Computed values

Ga3BN4 (space group Cm) / DFT (r2SCAN) / cell volume (16 atoms) 159.6 Å³ / volume per atom 9.975 Å³
FePd₈ (space group I4/mmm) / DFT (r2SCAN) / cell volume 264.3 Å³ / number of formula units Z 2
Cu2CdGeTe2S2 (space group C2) / r²SCAN+rVV10 / cell volume (Z = 2) 376.6 Å³
MoIrAl3 (space group Pnma) / DFT (r2SCAN) / cell volume (Z = 4) 289.0 Å³
Y₁₀PN (space group P2/m) / optB88-vdW / cell volume 340.5 Å³ / number of atoms in the cell 12
GaI₃O₉ (space group P6₃) / DFT (PBE) / cell volume 402.2 Å³ / number of atoms in the cell 26 / volume per atom 15.47 Å³
SbGa3P4 (space group P3m1) / hybrid DFT (HSE06) / cell volume 182.6 Å³ / number of atoms in the cell 8
BaAu₂P₄ (space group Fddd) / DFT (PBEsol) / cell volume 1226 Å³ / number of formula units Z 8
LiAlCr₂V₂O₈ (space group C222₁) / r²SCAN+U / cell volume (Z = 4) 558.3 Å³
WSO2 (space group P4/mmm) / DFT (PBEsol) / cell volume 67.85 Å³ / number of formula units Z 1
Ti₂ON (space group P4/mmm) / DFT (r2SCAN) / cell volume (Z = 1) 38.20 Å³ / volume per atom 9.550 Å³
alpha-quartz-type gallium arsenate / DFT (r2SCAN) / cell volume 247.5 Å³ / number of atoms in the cell 18
NaMgSi₃N₅ (space group P2₁) / DFT (r2SCAN) / cell volume 211.0 Å³ / number of formula units Z 2 / volume per atom 10.55 Å³
In₃GaP₂As₂ (space group Amm2) / DFT (PBEsol) / cell volume 405.9 Å³ / number of formula units Z 2
YLaInSn (space group F4̄3m) / DFT (r2SCAN) / cell volume 462.2 Å³ / number of atoms in the cell 16
LiBeN (space group P2₁/c) / r²SCAN+rVV10 / cell volume (Z = 4) 100.1 Å³